Calculated properties

formula & symmetry & theory & E$_{form}$ [eV atom⁻¹] & lab value \\
\hline
wurtzite indium mononitride & P6$_{3}$mc & SCAN & -0.07 & formation enthalpy -4.2 kcal/mol (298 K) \\
AlMg$_{2}$Si$_{2}$ & P$\bar{1}$ & DFT-r2SCAN & 0.00 & - \\
chalcopyrite CuBSe$_{2}$ & - & DFT (LDA) & -0.14 & - \\
La$_{4}$AsP$_{2}$N & Cmcm & r²SCAN+rVV10 & -1.65 & - \\